crystal & space group & case & method & remark & highest zone-center phonon frequency [cm-1] \\
\hline
Br2 Cl2 U1 & C2/m, no. 12 & - & r2SCAN+rVV10 & without LO-TO splitting & 276 \\
trigonal InGaAlN$_3$ & P3m1, #156 & -2% biaxial strain parallel to (11$\bar{2}$0) & PBEsol & without LO-TO splitting & 772 \\